SnBi8Se in R3m; r2SCAN+rVV10; unit-cell volume (hexagonal axes): 1017 Å³; number of formula units Z: 3; volume per atom: 33.90 Å³
Hf₂RuC in P6₃/mmc, hexagonal; r2SCAN meta-GGA; volume of the conventional unit cell: 120.8 Å³; number of atoms in the cell: 8
Hf3SiO8 in Pmm2; DFT (PBE); unit cell volume (Z = 1): 132.2 Å³
TaN in P6₃/mmc, hexagonal; DFT (PBEsol); unit cell volume: 41.97 Å³; number of formula units Z: 2
CuGa in C2/m, monoclinic; r2SCAN meta-GGA; cell volume V: 112.0 Å³; number of atoms in the cell: 8
moschelite (HgI) in I4/mmm; MACE-MPA-0+D3(BJ) (machine-learned potential); cell volume V (8 atoms): 290.1 Å³
MgTiPdIn in P4mm, tetragonal; LAK; unit cell volume (Z = 1): 75.93 Å³
SrCu₂GeSe₄ in P3₂21, trigonal; r2SCAN meta-GGA; cell volume: 578.8 Å³; number of formula units Z: 3
HgS in P3m1, trigonal; Stillinger-Weber (force field); unit-cell volume: 402.1 Å³; number of formula units Z: 8
YbBr₃ in R-3, rhombohedral; r2SCAN+rVV10; conventional cell volume (hexagonal axes, 24 atoms): 783.1 Å³; volume per atom: 32.63 Å³
NbIn₃ in Fm-3m, cubic; DFT (PBEsol); unit cell volume (Z = 4): 346.8 Å³; volume per atom: 21.67 Å³
ferruccite (NaBF4) in Cmcm; r2SCAN meta-GGA; conventional cell volume (24 atoms): 278.7 Å³
Ca₂AuGa₃ in Cm, monoclinic; DFT (PBEsol); unit cell volume (12 atoms): 247.4 Å³; volume per atom: 20.62 Å³
W₄SbAs₂Se₈ in P-1, triclinic; r2SCAN+D4; volume of the conventional unit cell: 696.3 Å³; number of atoms in the cell: 30
quadruple perovskite CaCu3Mn4O12 in Im-3; r2SCAN+U; cell volume V: 373.2 Å³; number of atoms in the cell: 40
LaScAl₂O₆ in P-3m1, trigonal; SevenNet-0 (machine-learned potential); unit-cell volume (10 atoms): 120.5 Å³
face-centered cubic Au; DFT-LDA; unit cell volume: 67.30 Å³; number of atoms in the cell: 4; volume per atom: 16.82 Å³
Ag₂ZnGeS₂Se₂ in Fmm2, orthorhombic; PET-OMat-S (machine-learned potential); unit cell volume (Z = 4): 762.5 Å³
SiGe₃ in P-6m2, hexagonal; MACE-MPA-0 (machine-learned potential); unit cell volume: 181.7 Å³; number of atoms in the cell: 8
BaCuSn₂Ge in I4mm, tetragonal; DFT-LDA; cell volume V: 235.8 Å³; number of formula units Z: 2; volume per atom: 23.58 Å³
SrAl₂PtPb in Fmm2, orthorhombic; DFT (PBEsol); volume of the conventional unit cell: 451.0 Å³; number of atoms in the cell: 20
Pb₂HgTe₂Cl₂ in C2/m, monoclinic; r2SCAN meta-GGA; volume of the unit cell: 459.9 Å³; number of atoms in the cell: 14
Ti₃Pd₅ in P4/mmm, tetragonal; DFT (PBEsol); cell volume: 120.2 Å³; number of atoms in the cell: 8
NbMo₃N₄ in P-6m2, hexagonal; r2SCAN meta-GGA; cell volume: 81.60 Å³; number of atoms in the cell: 8
SiGe₇ in P3m1, trigonal; MACE-MPA-0 (machine-learned potential); volume of the conventional unit cell: 184.3 Å³; number of formula units Z: 1; volume per atom: 23.04 Å³
Al₂BAs₃ in P3m1, trigonal; DFT (PBEsol); volume of the conventional unit cell: 118.9 Å³; number of atoms in the cell: 6
ZrTa2Mo6 in P-31m; LAK; cell volume V (Z = 1): 157.4 Å³
Pb₂TeS in P4/mmm, tetragonal; PET-OMAD-S (machine-learned potential); unit cell volume: 119.9 Å³; number of formula units Z: 1
CuSbTe in P2₁3, cubic; r2SCAN meta-GGA; unit cell volume (12 atoms): 281.0 Å³; volume per atom: 23.42 Å³
Pt4Tl2Bi3I3 in Cm; r2SCAN+D3(BJ); unit-cell volume: 684.6 Å³; number of atoms in the cell: 24
CoNi₃ in Cmmm, orthorhombic; MACE-MPA-0 (machine-learned potential); unit cell volume: 87.60 Å³; number of formula units Z: 2
TiPt₃Cu₂ in P2/m, monoclinic; r2SCAN+SOC; cell volume V (6 atoms): 83.64 Å³